Task: estimate the r2SCAN+rVV10 result for Tl₂SrPuSe₄ (space group P2/m).
Answer: atomic volume 30.3 Å^3/atom

Task: estimate the r²SCAN result for a substitutionally disordered alloy of Cu₂Hg₀.₇₅Co₀.₂₅SnS₄ (space group I4̄2m).
Answer: atomic volume 20.8 Å^3/atom

Task: estimate the r²SCAN result for Ba₃Ir₄Si₁₆ (space group I4/mmm).
Answer: atomic volume 18.7 Å^3/atom

Q: What does r²SCAN give for Pt₃IrS₄ (space group Cmmm)?
A: The atomic volume is 18.5 Å^3/atom.

Task: estimate the r²SCAN result for Mg₂CdSe₃ (space group Cmc2₁).
Answer: atomic volume 27.1 Å^3/atom

Task: estimate the r2SCAN+U result for Mn₂Ta₂O₇ (space group C2/m).
Answer: atomic volume 14.3 Å^3/atom

Q: What does r2SCAN+rVV10 give for wurtzite MgSe (space group P63mc)?
A: The atomic volume is 26.1 Å^3/atom.

Q: What does r²SCAN give for Zr₄CuGe (space group P4/mcc)?
A: The atomic volume is 19.7 Å^3/atom.

Task: estimate the r²SCAN result for Cu(O₂)(SeO₃) (space group P2₁2₁2₁).
Answer: atomic volume 14.5 Å^3/atom

Q: What does r2SCAN+rVV10 give for Al₂SbAs (space group P4̄m2)?
A: The atomic volume is 25.8 Å^3/atom.

Q: What does MACE-MPA-0 (machine-learned potential) give for K₂Ag₂ZrS₄ (space group C222)?
A: The atomic volume is 28.0 Å^3/atom.

Task: estimate the PBEsol result for GeSi₅C₂ (space group Pmm2).
Answer: atomic volume 14.7 Å^3/atom